Crystal & Space group & Method & Result \\
\hline
FeNi3C & Pm-3m, #221 & DFT (r2SCAN) & magnetic moment 0.91 Bohr magnetons per atom \\
RbAlTiO4 & Cm, #8 & r2SCAN, static, by perturbation theory & static Kurtz–Perry coefficient dKP 2.98 pm/V; zero-frequency NLO coefficient d for co-polarized fields, maximized over direction 4.17 pm/V \\